Cs2O2 (caesium peroxide) (Immm), C-for-O substitution / DD-RSH-CAM (remark: further charges may be stable) / transition level above valence band (+2/0) 0.36 eV / transition level below conduction band (+2/0) 4.95 eV
Hf2N2S (P-3m1), S vacancy / r2SCAN with HSE06 band edges (remark: further charges may be stable) / transition level above valence band (+2/+1) 1.21 eV / transition level below conduction band (+2/+1) 0.56 eV / transition level above valence band (+1/0) 1.54 eV / transition level below conduction band (+1/0) 0.23 eV
AlN (aluminium nitride), C–vacancy complex (C_{N}–V_{Al}) / DFT-HSE06 (remark: C_N–v_Al can rearrange into a lower defect) / transition level above valence band (-2/-3) 3.17 eV / transition level below conduction band (-2/-3) 2.43 eV
schafarzikite-type MgSb2O4, Sb-on-Mg antisite defect / DD-RSH-CAM / transition level above valence band (+3/+1) 2.55 eV / transition level below conduction band (+3/+1) 1.71 eV / transition level above valence band (+1/-1) 3.59 eV / transition level below conduction band (+1/-1) 0.67 eV
ordered Hf0.5Zr0.5O2 (Pc), W–vacancy complex (W_{Hf}–V_{Hf}), atomically ordered alloy / PBE0 (remark: W_Hf–v_Hf(-4) may not be converged; W_Hf–v_Hf can rearrange into a lower defect; a level of W_Hf–v_Hf may be missing) / transition level above valence band (-3/-4) 4.64 eV
Hg2P2Se6 (C2/c), Br-for-Se substitution, crystallographic site 8f, atomic coordinates (0.21, 0.11, 0.16) / DD-RSH-CAM / transition level above valence band (+1/-1) 1.47 eV / transition level below conduction band (+1/-1) 0.67 eV
Na2Se3 (disodium triselenide) (Pnma), Na vacancy / r2SCAN with HSE06 band edges (remark: further charges may be stable) / transition level above valence band (0/-1) 0.41 eV / transition level below conduction band (0/-1) 0.99 eV
cubic antiperovskite BiSr3N, N self-interstitial / r2SCAN+rVV10 with HSE06 band edges / transition level above valence band (+1/0) 0.51 eV / transition level below conduction band (+1/0) 0.41 eV / transition level above valence band (0/-1) 0.70 eV / transition level below conduction band (0/-1) 0.23 eV
Sr2VN3 (C2/c), interstitial H / DFT-HSE06 (remark: further charges may be stable) / transition level above valence band (+1/-1) 2.11 eV / transition level below conduction band (+1/-1) 0.43 eV
tetragonal lead titanium oxide (P4mm), Ti-on-Pb antisite defect / r2SCAN with HSE06 band edges (remark: further charges may be stable) / transition level above valence band (+2/+1) 1.79 eV / transition level below conduction band (+2/+1) 1.27 eV
Ba2SiSe4 (P21/m), La-for-Ba substitution, on the 2e position, fractional coordinates 0.21, 0.25, 0.04 / r2SCAN+rVV10 with HSE06 band edges (remark: further charges may be stable) / transition level above valence band (+1/-1) 2.58 eV / transition level below conduction band (+1/-1) 0.67 eV
Ta6O19Te2 (P63/m), Te self-interstitial / r2SCAN+rVV10 with HSE06 band edges (remark: further charges may be stable) / transition level above valence band (+4/+2) 2.13 eV / transition level below conduction band (+4/+2) 2.21 eV / transition level above valence band (+2/-1) 2.71 eV / transition level below conduction band (+2/-1) 1.62 eV / transition level above valence band (-1/-2) 3.03 eV / transition level below conduction band (-1/-2) 1.31 eV
Y2MoO12Se3 (P-1), Y-on-Mo antisite defect / DFT-HSE06 / transition level above valence band (+2/-1) 1.75 eV / transition level below conduction band (+2/-1) 2.43 eV / transition level above valence band (-1/-3) 3.02 eV / transition level below conduction band (-1/-3) 1.16 eV
m-hafnium dioxide, La–Mg complex (La_{Hf}–Mg_{Hf}) / PBE0 (remark: the host may rearrange around La_Hf–Mg_Hf(0); the host may rearrange around La_Hf–Mg_Hf(-1)) / transition level above valence band (0/-1) 1.26 eV
Sr3P14 (P21/c), Sr vacancy, on the 4e position, fractional coordinates 0.2, 0.16, 0.39 / r2SCAN with HSE06 band edges (remark: further charges may be stable) / transition level above valence band (+2/0) 0.51 eV / transition level below conduction band (+2/0) 2.04 eV / transition level above valence band (0/-2) 1.04 eV / transition level below conduction band (0/-2) 1.50 eV
wurtzite BeTe (P63mc), Ga on Be's site / DFT-HSE06 (remark: further charges may be stable) / transition level above valence band (+1/-1) 1.90 eV / transition level below conduction band (+1/-1) 1.01 eV